Computed values

Cs2TiF2Br4 [C2/m] was studied in DFT (PBEsol), where its conventional cell volume (Z = 2) equals 565.9 Å³.